With r2SCAN, we obtain for Sc5TeSe5 in C2/m an ε2 at 0.5 eV excluding the intraband (Drude) term of 33, an ε2 at 0.75 eV excluding the intraband (Drude) term of 9.1, an ε2 at 1 eV excluding the intraband (Drude) term of 4.9, an ε2 at 1.25 eV excluding the intraband (Drude) term of 3.5, an ε2 at 1.5 eV excluding the intraband (Drude) term of 2.9 and an ε2 at 2 eV excluding the intraband (Drude) term of 1.5. With r2SCAN, we obtain for Sn2In2Mg5 in C2/m an ε2 at 0.5 eV excluding the intraband (Drude) term of 91, an ε2 at 0.75 eV excluding the intraband (Drude) term of 57, an ε2 at 1 eV excluding the intraband (Drude) term of 53, an ε2 at 1.25 eV excluding the intraband (Drude) term of 45, an ε2 at 1.5 eV excluding the intraband (Drude) term of 37 and an ε2 at 2 eV excluding the intraband (Drude) term of 29. Calculations on InCuPr in P-62m with r2SCAN yield an ε2 at 0.5 eV excluding the intraband (Drude) term of 51, an ε2 at 0.75 eV excluding the intraband (Drude) term of 34, an ε2 at 1 eV excluding the intraband (Drude) term of 37, an ε2 at 1.25 eV excluding the intraband (Drude) term of 32, an ε2 at 1.5 eV excluding the intraband (Drude) term of 25 and an ε2 at 2 eV excluding the intraband (Drude) term of 22. With r2SCAN, we obtain for MgRhGa in I4mm an ε2 at 3 eV excluding the intraband (Drude) term of 14 and an ε2 at 5 eV excluding the intraband (Drude) term of 8.5. Calculations on Au2Pd7Ca3 in R-3m with r2SCAN yield an ε2 at 0.5 eV excluding the intraband (Drude) term of 39, an ε2 at 0.75 eV excluding the intraband (Drude) term of 32, an ε2 at 1 eV excluding the intraband (Drude) term of 42, an ε2 at 1.25 eV excluding the intraband (Drude) term of 42, an ε2 at 1.5 eV excluding the intraband (Drude) term of 32 and an ε2 at 2 eV excluding the intraband (Drude) term of 19. With r2SCAN, we obtain for Al2PdRh in P4/mmm an ε2 at 0.5 eV excluding the intraband (Drude) term of 47, an ε2 at 0.75 eV excluding the intraband (Drude) term of 27, an ε2 at 1 eV excluding the intraband (Drude) term of 12, an ε2 at 1.25 eV excluding the intraband (Drude) term of 5.3, an ε2 at 1.5 eV excluding the intraband (Drude) term of 4.1 and an ε2 at 2 eV excluding the intraband (Drude) term of 6.5. Calculations on Pd2Y3Si4 in C2/m with r2SCAN yield an ε2 at 0.5 eV excluding the intraband (Drude) term of 50, an ε2 at 0.75 eV excluding the intraband (Drude) term of 36, an ε2 at 1 eV excluding the intraband (Drude) term of 28, an ε2 at 1.25 eV excluding the intraband (Drude) term of 27, an ε2 at 1.5 eV excluding the intraband (Drude) term of 19 and an ε2 at 2 eV excluding the intraband (Drude) term of 13. Calculations on Be2WTa2 in P4/mbm with r2SCAN yield an ε2 at 3 eV excluding the intraband (Drude) term of 17 and an ε2 at 5 eV excluding the intraband (Drude) term of 12. Calculations on PdCu2Si in I-4m2 with r2SCAN yield an ε2 at 0.5 eV excluding the intraband (Drude) term of 56, an ε2 at 0.75 eV excluding the intraband (Drude) term of 26, an ε2 at 1 eV excluding the intraband (Drude) term of 17, an ε2 at 1.25 eV excluding the intraband (Drude) term of 11, an ε2 at 1.5 eV excluding the intraband (Drude) term of 7.1 and an ε2 at 2 eV excluding the intraband (Drude) term of 9.9. With r2SCAN, we obtain for RhNiBaGe2 in I-4m2 an ε2 at 0.5 eV excluding the intraband (Drude) term of 48, an ε2 at 0.75 eV excluding the intraband (Drude) term of 29, an ε2 at 1 eV excluding the intraband (Drude) term of 20, an ε2 at 1.25 eV excluding the intraband (Drude) term of 18, an ε2 at 1.5 eV excluding the intraband (Drude) term of 22 and an ε2 at 2 eV excluding the intraband (Drude) term of 12. Calculations on Ni3Co in I4/mmm with r2SCAN yield an ε2 at 0.5 eV excluding the intraband (Drude) term of 53, an ε2 at 0.75 eV excluding the intraband (Drude) term of 54, an ε2 at 1 eV excluding the intraband (Drude) term of 32, an ε2 at 1.25 eV excluding the intraband (Drude) term of 28, an ε2 at 1.5 eV excluding the intraband (Drude) term of 28 and an ε2 at 2 eV excluding the intraband (Drude) term of 25. Calculations on Al2ScY4 in R-3m with r2SCAN yield an ε2 at 0.5 eV excluding the intraband (Drude) term of 51, an ε2 at 0.75 eV excluding the intraband (Drude) term of 30, an ε2 at 1 eV excluding the intraband (Drude) term of 26, an ε2 at 1.25 eV excluding the intraband (Drude) term of 26, an ε2 at 1.5 eV excluding the intraband (Drude) term of 24 and an ε2 at 2 eV excluding the intraband (Drude) term of 15. Calculations on Ca2Pt2Ga in Immm with r2SCAN yield an ε2 at 3 eV excluding the intraband (Drude) term of 8.6 and an ε2 at 5 eV excluding the intraband (Drude) term of 5.5. With r2SCAN, we obtain for InRh4As3 in Imm2 an ε2 at 0.5 eV excluding the intraband (Drude) term of 16, an ε2 at 0.75 eV excluding the intraband (Drude) term of 33, an ε2 at 1 eV excluding the intraband (Drude) term of 44, an ε2 at 1.25 eV excluding the intraband (Drude) term of 29, an ε2 at 1.5 eV excluding the intraband (Drude) term of 22 and an ε2 at 2 eV excluding the intraband (Drude) term of 21. With r2SCAN, we obtain for Ga2Ag in P-3m1 an ε2 at 0.5 eV excluding the intraband (Drude) term of 88, an ε2 at 0.75 eV excluding the intraband (Drude) term of 85, an ε2 at 1 eV excluding the intraband (Drude) term of 54, an ε2 at 1.25 eV excluding the intraband (Drude) term of 37, an ε2 at 1.5 eV excluding the intraband (Drude) term of 33 and an ε2 at 2 eV excluding the intraband (Drude) term of 23. With r2SCAN, we obtain for Pt3Ba4 in I-43d an ε2 at 3 eV excluding the intraband (Drude) term of 7.5 and an ε2 at 5 eV excluding the intraband (Drude) term of 4.9. With r2SCAN+rVV10, we obtain for BaCuSb3 in Cmcm an ε2 at 0.5 eV excluding the intraband (Drude) term of 41, an ε2 at 0.75 eV excluding the intraband (Drude) term of 26, an ε2 at 1 eV excluding the intraband (Drude) term of 17, an ε2 at 1.25 eV excluding the intraband (Drude) term of 20, an ε2 at 1.5 eV excluding the intraband (Drude) term of 19 and an ε2 at 2 eV excluding the intraband (Drude) term of 15. With r2SCAN, we obtain for TiTaMn2 in Fm-3m an ε2 at 3 eV excluding the intraband (Drude) term of 29 and an ε2 at 5 eV excluding the intraband (Drude) term of 21. Calculations on Al2AuPdBa in P4/nmm with r2SCAN yield an ε2 at 0.5 eV excluding the intraband (Drude) term of 57, an ε2 at 0.75 eV excluding the intraband (Drude) term of 47, an ε2 at 1 eV excluding the intraband (Drude) term of 48, an ε2 at 1.25 eV excluding the intraband (Drude) term of 25, an ε2 at 1.5 eV excluding the intraband (Drude) term of 22 and an ε2 at 2 eV excluding the intraband (Drude) term of 13. Calculations on Al3RhScY2Si2 in Amm2 with r2SCAN yield an ε2 at 3 eV excluding the intraband (Drude) term of 16 and an ε2 at 5 eV excluding the intraband (Drude) term of 8.4. With r2SCAN, we obtain for AuHf4C2As in P-6m2 an ε2 at 3 eV excluding the intraband (Drude) term of 12 and an ε2 at 5 eV excluding the intraband (Drude) term of 9.2. Calculations on BiSn2Ca in P4/mmm with r2SCAN+rVV10 yield an ε2 at 0.5 eV excluding the intraband (Drude) term of 83, an ε2 at 0.75 eV excluding the intraband (Drude) term of 70, an ε2 at 1 eV excluding the intraband (Drude) term of 59, an ε2 at 1.25 eV excluding the intraband (Drude) term of 41, an ε2 at 1.5 eV excluding the intraband (Drude) term of 29 and an ε2 at 2 eV excluding the intraband (Drude) term of 18. With r2SCAN, we obtain for ZnNi3Sr2As4 in P-4m2 an ε2 at 3 eV excluding the intraband (Drude) term of 9.2 and an ε2 at 5 eV excluding the intraband (Drude) term of 8.2. With r2SCAN, we obtain for BaAg2Ga in R-3m an ε2 at 3 eV excluding the intraband (Drude) term of 5.1 and an ε2 at 5 eV excluding the intraband (Drude) term of 3.8.